{"formula": "triclinic BaSrGdNbO₆", "sg": "P1̄", "xc": "HSE06", "calculated band gap [eV]": 4.62}